Computed values

- trigonal SrCsSbCl6 (P312, trigonal): r2SCAN+rVV10 formation energy relative to the convex hull 89 meV/atom, atomization energy per atom 3.43 eV per atom, mass per unit volume 2.77 g/cm^3, E_form (SOC) -1.937 eV per atom
- Mn3FePt2Ni6 (Pmm2), neutral Ni vacancy (site 3 of 3), 24-atom cell, from the pure elements: PET-OMat-S (machine-learned potential) formation enthalpy 1.73 eV
- tetragonal TaSmNaKO5 (P4/nmm, tetragonal), substitutional zirconium on the samarium site (Zr_Sm), growth conditions giving the lowest defect formation energy: r2SCAN with HSE06 band edges (remark: further charges may be stable) E_form at the VBM (q = +1) -2.50 eV, E_form at the VBM (q = -1) 7.04 eV
- orthorhombic PtCo (Cmcm, orthorhombic): DFT-r2SCAN DOS at EF 0.61 per eV per atom
- monoclinic WTi2S4Se2 (Cm, monoclinic): rev-vdW-DF2 DOS near EF (about ±0.2 eV) 0.488 states/eV per atom
- rhombohedral SnCdAsP (R3m, rhombohedral), p-type carriers: r2SCAN + spin-orbit coupling (remark: The undoped crystal's own electrons and holes change the coefficient by 10 μV/K or more up to 10²⁰ per cm³ at 300 K, up to 10²⁰ at 600 K and up to 10²⁰ at 900 K, and the second set's often at heavier doping and lower temperature too. Those values, of which some even have their sign reversed, hang on the overlap, and on giving electrons and holes the same relaxation time. r2SCAN can close a real gap. HSE06 gives these bands a gap of 0.05 eV) (S²σ/τ)_max at T = 600 K subject to abs(S) ≥ 100 μV/K 21 ×10¹⁰ W/(m K² s), (S²σ/τ)_max at T = 900 K subject to abs(S) ≥ 100 μV/K 33 ×10¹⁰ W/(m K² s)
- Dy1.5Y0.5O3 (Ia-3, cubic), chemically disordered alloy: DFT-r2SCAN ⟨dNN(Y–O)⟩ 2.28 angstrom, ⟨dNN(Dy–O)⟩ 2.28 angstrom
- K2Mn2CrO6 (C2): r2SCAN+U m*h (4° off [10−1]) 2.2 m_e, m*h (8° off [101]) 19 m_e, mh* (∥ b) 24 m_e